compound; symmetry; case; functional; polarization extinction ratio (PER) of the wire grid at 365 nm [dB]; wire-grid polarizer transmittance at 365 nm [%]
titanium ruthenium oxide TiRuO4; Cmmm, orthorhombic; -; Meep, on r2SCAN; 19.3; 69
nickel tantalum oxide NiTaO4; I41md, tetragonal; -; Meep, on r2SCAN with the gap of HSE06; 7.4; 76
LiIn3AlGeSb3; Cm, monoclinic; -; Meep, on r2SCAN with the gap of HSE06; 56.7; 57
Ca-Hf-Pt compound CaHfPt2; Fm-3m, cubic; -; Meep, on r2SCAN; 12.3; 68
Fe5B2; C2/c; gap: HSE06, wavelength: 365, period: 100, width: 30, height: 150; Meep, on r2SCAN+rVV10; 28.3; 66
titanium niobium oxide TiNbO2; R-3m, rhombohedral; -; Meep, on r2SCAN+U; 20.0; 63